Computed values

Calculations on Sr2Mg4Sn3Ge (P-4m2) with DFT-r2SCAN yield an E_f of -0.5 eV/atom.

With r2SCAN+U+rVV10, we obtain for Rb3NaCo2Br8 (P-3m1) an E_f of -1.4 eV/atom.